Calculated properties

When rhombohedral Y3Rh8Sn (R3m) is calculated with DFT-r2SCAN, the ρλ figure of merit along the worst transport axis is 19.7 ×10⁻¹⁶ Ω m².

We ran DFT-r2SCAN on hexagonal Nb4GaAlC2 (P-6m2) and found that its ρλ figure of merit along the worst transport axis is 39.4 ×10⁻¹⁶ Ω m².